We ran SCAN on RuRh2Zn (P4/mmm) and found that its cell volume V is 53.44 Å³ and its number of formula units Z is 1.
When Eu2Zn(BO3)2 (C2/m) is calculated with DFT-r2SCAN, the cell volume V (22 atoms) is 250.1 Å³ and the volume per atom is 11.37 Å³.
When MgZn2S3 (I-4m2) is calculated with MACE-MPA-0 (machine-learned potential), the cell volume V (Z = 2) is 254.0 Å³.
When ordered MnSe0.5Te0.5 (P-6m2) is calculated with PET-OMat-S (machine-learned potential), the cell volume V is 84.80 Å³ and the number of atoms in the cell is 4.
We ran rVV10 on FeC4O4 (Ibam) and found that its cell volume V (Z = 4) is 510.7 Å³.
When In4Ta2O11 (P-1) is calculated with DFT-r2SCAN, the cell volume V (34 atoms) is 427.1 Å³.
When Nb3TeI7 (P3m1) is calculated with r2SCAN+D3(BJ), the cell volume V is 353.6 Å³ and the number of atoms in the cell is 11.
When PtIrAl2 (Fm-3m) is calculated with DFT-r2SCAN, the cell volume V (16 atoms) is 223.3 Å³.
We ran PET-OMat-S (machine-learned potential) on γ-titanium aluminide (P4/mmm) and found that its cell volume V is 32.46 Å³ and its number of atoms in the cell is 2.
When HfIr2Ga (I4/mmm) is calculated with DFT-r2SCAN, the cell volume V (8 atoms) is 124.6 Å³.
We ran DFT-HSE06 on inverse Heusler Fe2CoSi (F-43m) and found that its cell volume V (Z = 4) is 186.9 Å³.
We ran DFT-r2SCAN on NaCdSb (P63/mmc) and found that its cell volume V is 170.2 Å³ and its number of atoms in the cell is 6.
When C15H12N4O2 (P-1) is calculated with r2SCAN+rVV10, the cell volume V is 602.6 Å³ and the number of atoms in the cell is 66.
We ran PBE+SOC on wurtzite SiGe (P63mc) and found that its cell volume V is 88.44 Å³ and its number of atoms in the cell is 4.
When La3Tl (Pm-3m) is calculated with DFT-r2SCAN, the cell volume V (Z = 1) is 130.2 Å³.
When B2AsSb (R3m) is calculated with DFT (LDA), the cell volume V (hexagonal axes, 12 atoms) is 185.2 Å³.
When Cd3HgSTe3 (P3m1) is calculated with Stillinger-Weber (force field), the cell volume V (8 atoms) is 251.5 Å³.
When HfNb2O7 (Cm) is calculated with r2SCAN+rVV10, the cell volume V is 841.8 Å³ and the number of atoms in the cell is 60.
When Mn6PtNiN2 (P4/mmm) is calculated with DFT-r2SCAN, the cell volume V is 101.8 Å³ and the number of atoms in the cell is 10.
We ran PET-OMAD-S (machine-learned potential) on YScIr (Pnma) (remark: doubtful: it relaxed to a cell whose proportions differ from the given one's by over 8%) and found that its cell volume V is 253.5 Å³ and its number of formula units Z is 4.
When BiPtCl (P4/nmm) is calculated with r2SCAN+rVV10, the cell volume V (Z = 2) is 136.5 Å³.
We ran DFT-PBEsol on AgCrO2 (C2/m) and found that its cell volume V is 92.13 Å³ and its number of atoms in the cell is 8.
We ran DFT-PBEsol on BeZnSeTe (Ima2) and found that its cell volume V (Z = 8) is 710.9 Å³.
We ran DFT (LDA) on Pd3Ir (C2/c) and found that its cell volume V is 224.0 Å³ and its number of atoms in the cell is 16.